Computed values

PBEsol, with the gap widened to HSE06's run on MgCdTe2 (P-4m2) finished: ion-clamped dielectric constant (E_g increased to the HSE06 value) = 5.8, total (electronic + ionic) dielectric constant with the gap shifted to that of HSE06 = 8.4
PBEsol, with the gap widened to HSE06's run on Zn2Al2S5 (P2_1) finished: ion-clamped dielectric constant (E_g increased to the HSE06 value) = 4.7, total (electronic + ionic) dielectric constant with the gap shifted to that of HSE06 = 7.5
PBEsol, with the gap widened to HSE06's run on NaSrP (P-62m) finished: ion-clamped dielectric constant (E_g increased to the HSE06 value) = 6.7, total (electronic + ionic) dielectric constant with the gap shifted to that of HSE06 = 17.4
PBEsol, with the gap widened to HSE06's run on TlYSe2 (R-3m), carriers: electrons finished: ion-clamped dielectric constant (E_g increased to the HSE06 value) = 7.5, total (electronic + ionic) dielectric constant with the gap shifted to that of HSE06 = 24.0